DFT results

We ran r2SCAN meta-GGA on titanium tin carbide MAX phase (P63/mmc, No. 194) and found that its M_tot per f.u. is 0.00 Bohr magnetons. When CoNi4 (Immm, No. 71) is calculated with SCAN (remark: another spin order may be lower), the M_tot per f.u. is 4.71 Bohr magnetons. When ScTi2O5 (Cmcm, No. 63) is calculated with r2SCAN meta-GGA, the M_tot per f.u. is 0.00 Bohr magnetons. We ran r2SCAN meta-GGA on Mn3NiBi3 (R3m, No. 160) and found that its M_tot per f.u. is 12.19 Bohr magnetons. When Ac4(AsO3)3(AsO4) (P1, No. 1) is calculated with r2SCAN meta-GGA, the M_tot per f.u. is 0.00 Bohr magnetons. When Li3Co2Fe2O8 (C2/m, No. 12) is calculated with r2SCAN+U, the M_tot per f.u. is 9.0 Bohr magnetons. We ran HSE06 hybrid DFT on ScMnPb (P63/mmc) (remark: another spin order may be lower) and found that its M_tot per f.u. is 4.53 Bohr magnetons. When TaMn4Cd (F-43m, No. 216) is calculated with vdW-DF-cx (remark: another spin order may be lower), the M_tot per f.u. is 2.18 Bohr magnetons. We ran r2SCAN meta-GGA on HfNb6Mo2 (C2/m, No. 12) and found that its M_tot per f.u. is 0.00 Bohr magnetons. We ran r2SCAN meta-GGA on beta-VO(PO4) (Pnma) and found that its M_tot per f.u. is 0.00 Bohr magnetons. We ran r2SCAN+rVV10 on Li4ZnSi2 (R-3m, No. 166) and found that its M_tot per f.u. is 0.00 Bohr magnetons. When CoCu (R-3m, No. 166) is calculated with HSE06 hybrid DFT (remark: doubtful: the cells may be in different spin or electronic states, so their differences needn't come from the stated change; other calculations of this phase find no net moment), the M_tot per f.u. is 1.87 Bohr magnetons. When Mn6SnGeC2 (P4/mmm, No. 123) is calculated with GGA-PBEsol (remark: another spin order may be lower), the M_tot per f.u. is 5.90 Bohr magnetons. We ran r2SCAN meta-GGA on MnF3 (manganese trifluoride) (Pm-3m, No. 221) and found that its M_tot per f.u. is 4.0 Bohr magnetons. When NaLaSe2 (R-3m) is calculated with HSE06 hybrid DFT, the M_tot per f.u. is 0.00 Bohr magnetons. When Pd4H3 (R-3m, No. 166) is calculated with r2SCAN+rVV10, the M_tot per f.u. is 0.00 Bohr magnetons. We ran GGA-PBE on CeAlSi (I41md) and found that its M_tot per f.u. is 0.9 Bohr magnetons. When IrCu3 (I4132) is calculated with r2SCAN meta-GGA (remark: the magnetic order is undecided), the M_tot per f.u. is 0.35 Bohr magnetons. When RaInGeH (P3m1, No. 156) is calculated with r2SCAN meta-GGA, the M_tot per f.u. is 0.00 Bohr magnetons. When LuMn2Ge2 (Fmmm, No. 69) is calculated with GGA-PBEsol (remark: another spin order may be lower), the M_tot per f.u. is 3.75 Bohr magnetons. We ran r2SCAN meta-GGA on La2MgRuO6 (P21/c) and found that its M_tot per f.u. is 2.0 Bohr magnetons. We ran r2SCAN meta-GGA on SrAs (Immm) and found that its M_tot per f.u. is 0.00 Bohr magnetons. We ran RPBE on BaMn2P2 (I4/mmm, No. 139) (remark: in its own antiferromagnetic order) and found that its M_tot per f.u. is 0.00 Bohr magnetons. When Re2B (P63/mmc, No. 194) is calculated with r2SCAN meta-GGA, the M_tot per f.u. is 0.00 Bohr magnetons.